First-principles data

Task: estimate the DFT-r2SCAN result for Pr(OH)2Cl (P21/m).
Answer: unit-cell volume 156.1 Å³, number of formula units Z 2 and volume per atom 13.01 Å³

Task: estimate the DFT-r2SCAN result for Sc4C3 (I-43d).
Answer: unit-cell volume 373.8 Å³ and number of formula units Z 4

Q: What does r²SCAN+rVV10 give for MgGe<sub>2</sub>Te<sub>2</sub> (P-3m1)?
A: The unit-cell volume (5 atoms) is 139.6 Å³ and the volume per atom is 27.92 Å³.

Q: What does PBE0 give for CrF2 (P21/c)?
A: The unit-cell volume (6 atoms) is 80.10 Å³.